| compound | space group | system | theory | difference between the highest and lowest coefficients of linear thermal expansion along the lattice axes over 300–1600 K, from molecular dynamics with a universal machine-learning interatomic potential [10⁻⁶/K] |
|---|---|---|---|---|
| cubic SnPtZr | F-43m, cubic | temperature: 1600 | PET-MAD | 0.0 |